Computed values

tetragonal Sc6GaAl in P4/mmm, no. 123 by DFT-r2SCAN → shear modulus of elasticity 45.0 GPa, Young's modulus (Y) 110 GPa, Poisson ratio (ν) 0.22, density 3.53 g/cc, bulk modulus of elasticity 65.5 GPa, elastic anisotropy (universal index) 0.14